Computed values

Ga$_2$ZnTe$_2$S$_2$ in P1, negative charge carriers (e⁻) / HSE06+SOC / highest power factor over relaxation time (300 K) 9.2 ×10¹⁰ W/(m K² s) / highest power factor over relaxation time (600 K) 32 ×10¹⁰ W/(m K² s) / highest power factor over relaxation time (900 K) 57 ×10¹⁰ W/(m K² s)
NiSb(0001)/YB$_6$(111), lattice match 2 / r²SCAN+rVV10 / shortest distance across 1.98 Å
CuPt$_9$Y$_2$ in P4/mmm / r2SCAN / mean Bader basin volume (Y) 12.0 Å³ / mean Bader basin volume (Pt) 17.9 Å³ / mean Bader basin volume (Cu) 10.2 Å³
TlNa$_2$BO$_3$ in Pmmn / r²SCAN shifted to the HSE06 gap / onset of direct absorption at 1 per μm 3.71 eV / calculated onset above band gap 0.01 eV / onset of direct absorption at 10 per μm 4.10 eV / direct absorption at 589 nm 0.00 per μm / efficiency of an ideal solar cell 0.5 μm thick by direct absorption 0.5 %
YHfB4 in P6/mmm / r2SCAN / bulk modulus 207 GPa
Eu4LuSn3S12 in Pmc21 / r2SCAN / log moment slope with log volume 0.01 / hydrostatic bulk modulus 64.5 GPa
PtMg$_2$LaSi in I4mm / r2SCAN / states at the Fermi level per eV per atom of its element (La 5d) 0.60 / states at the Fermi level per eV per atom of its element (La 4f) 0.066 / states at the Fermi level per eV per atom of its element (Pt 5d) 0.15 / states at the Fermi level per eV per atom of its element (Si 3p) 0.32
C$_3$H$_4$N$_4$Na$_2$O$_7$ in C2/c / r²SCAN+rVV10 / electrons per atom (filled shells, H 1s) 0.4 / band centre from the valence band top (filled shells, H 1s) -7.15 eV